hexagonal SrNi2Mg3 in P6/mmm, no. 191 by r2SCAN-L -> unit cell volume 122.4 Å³, number of formula units Z 1
tetragonal MgMnIr4Ga2 in P4/mmm, no. 123 by r2SCAN meta-GGA -> volume of the unit cell (Z = 1) 111.3 Å³
chalcocyanite (CuSO4) by r2SCAN meta-GGA -> unit cell volume 272.4 Å³, number of atoms in the cell 24
tetragonal Sr2RhO4 in I4/mmm, no. 139 by DFT (PBE) -> cell volume V (14 atoms) 197.5 Å³, volume per atom 14.11 Å³
trigonal Ra3PoSe2 in P-3m1, no. 164 by r2SCAN+rVV10 -> unit cell volume (6 atoms) 255.2 Å³
tetragonal La3C2O2 in I4/mmm, no. 139 by r2SCAN+rVV10 -> unit cell volume 245.8 Å³, number of atoms in the cell 14
tetragonal TaAu2Cu in P4/mmm, no. 123 by DFT (PBEsol) -> cell volume 62.35 Å³, number of atoms in the cell 4
tetragonal HfGa2Al in P4/mmm, no. 123 by r2SCAN meta-GGA -> volume of the unit cell 66.84 Å³, number of atoms in the cell 4
α-Sn by r2SCAN meta-GGA -> unit-cell volume 283.1 Å³, number of atoms in the cell 8, volume per atom 35.39 Å³
rhombohedral Hg3Se2 in R-3m, no. 166 by r2SCAN+rVV10 -> cell volume (hexagonal axes, 15 atoms) 386.4 Å³
Li2HfZn3 in P4/mmm by PET-OMAD-S (machine-learned potential) -> unit-cell volume 90.01 Å³, number of formula units Z 1
Y2TaNbO8 in P-4m2 by DFT (PBEsol) -> conventional cell volume 174.6 Å³, number of formula units Z 1
tetragonal Ga4PBi2Sb in I-42m, no. 121 by PET-MAD-S 1.6 (machine-learned potential) -> volume of the unit cell 446.9 Å³, number of formula units Z 2
zinc blende AgBr by rSCAN -> cell volume (8 atoms) 244.5 Å³
Hf2PdIr in Fm-3m by PET-OMat-S (machine-learned potential) -> cell volume (Z = 4) 287.1 Å³
orthorhombic TaIrO4 in Pmmm, no. 47 by r2SCAN meta-GGA -> volume of the conventional unit cell (Z = 2) 136.4 Å³
tetragonal RbAlTe2 in I4/mcm, no. 140 by r2SCAN+rVV10 -> cell volume 539.0 Å³, number of formula units Z 4, volume per atom 33.69 Å³
monoclinic U2Ta3Si4 in P21/c, no. 14 by DFT (PBE) -> unit cell volume 319.5 Å³, number of formula units Z 2, volume per atom 17.75 Å³
trigonal Cu3AlGa2Te6 in P31m, no. 157 by PBEsol+D3(BJ) -> unit cell volume 312.2 Å³, number of formula units Z 1
orthorhombic CoNiPd in Imm2, no. 44 by DFT (PBEsol) -> volume of the unit cell (6 atoms) 71.64 Å³
monoclinic Sc8Se6Te5S in Pm, no. 6 by r2SCAN+D3(BJ) -> cell volume V 527.0 Å³, number of formula units Z 1, volume per atom 26.35 Å³
tetragonal WPtCu in P4/nmm, no. 129 by r2SCAN meta-GGA -> unit-cell volume 85.08 Å³, number of atoms in the cell 6
hexagonal Mn3Ir in P63/mmc, no. 194 by SevenNet-0 (machine-learned potential) -> volume of the unit cell 94.16 Å³, number of formula units Z 2
orthorhombic Co4HfNbSi4 in Cmmm, no. 65 by HSE12s -> conventional cell volume (Z = 2) 251.2 Å³
SrZrO3 in R-3c by DFT (PBEsol) -> volume of the unit cell (hexagonal axes, Z = 6) 411.9 Å³
trigonal Sr2CN2H2 in P-3m1, no. 164 by AM05 -> cell volume V (7 atoms) 118.2 Å³
monoclinic Tl2Hg3Se4 in C2/c, no. 15 by DFT (PBEsol) -> volume of the conventional unit cell (Z = 4) 977.8 Å³, volume per atom 27.16 Å³
monoclinic KNaMn2O4 in P21/m, no. 11 by r2SCAN+U+rVV10 -> conventional cell volume 191.0 Å³, number of atoms in the cell 16
tetragonal MgHfZn in P4/nmm, no. 129 by MACE-MPA-0 (machine-learned potential) (remark: doubtful: it relaxed to a cell whose proportions differ from the given one's by over 8%) -> unit cell volume 116.8 Å³, number of atoms in the cell 6, volume per atom 19.46 Å³
Zr2W2C3 in Imm2 by DFT (PBEsol) -> unit cell volume 177.0 Å³, number of formula units Z 2
rhombohedral HgIn4As4S in R3m, no. 160 by PET-OMAD-S (machine-learned potential) -> unit-cell volume (hexagonal axes) 833.3 Å³, number of atoms in the cell 30
orthorhombic NaTe in Pbam, no. 55 by SevenNet-l3i5 (machine-learned potential) -> cell volume 239.8 Å³, number of atoms in the cell 8